At the r2SCAN+DMFT at 600 K with a fixed double counting, paramagnetic, with an assumed rate for phonons level, Co2Ni3As2 in Ibam (remark: with mostly assumed scattering) shows a resistivity at 600 K by DMFT of 75 μΩ cm. At the r2SCAN+DMFT at 600 K with a fixed double counting, paramagnetic, with an assumed rate for phonons level, Heusler Ni2MnSb in Fm-3m shows a resistivity at 600 K by DMFT of 117 μΩ cm and a Seebeck coefficient at 600 K by DMFT of 24 μV/K. At the r2SCAN+DMFT at 600 K with a fixed double counting, paramagnetic, with an assumed rate for phonons level, Mn4Co3Ni3Si2 in P-6m2 (double counting: fixed, bands: r2scan, kelvin: 600) shows a resistivity at 600 K by DMFT of 125 μΩ cm and a paramagnet's Seebeck coefficient at 600 K by DMFT of 5 μV/K.